Simulation summary

compound, space group, theory, remark, bulk over shear modulus, longitudinal sound speed [km/s], transverse sound speed [km/s], mean sound speed [km/s], Debye temperature [K], minimum lattice thermal conductivity [W/(m K)]
La₃PtGa₅O₁₄, P321, DFT (r2SCAN), -, 3.14, 5.62, 2.65, 2.99, 376, 1.1
TbMn₆Sn₆, P6/mmm, DFT (r2SCAN), "metallic, and in good metals electrons carry most of the heat", 1.23, 3.99, 2.49, 2.74, 303, 0.68
Y2Mg3Ni2, Cmmm, DFT (r2SCAN), "metallic, and in good metals electrons carry most of the heat", 2.01, 4.77, 2.61, 2.91, 312, 0.72
C13H11NO4, P-1, r2SCAN+rVV10, -, 2.09, 3.70, 2.00, 2.23, 317, 0.98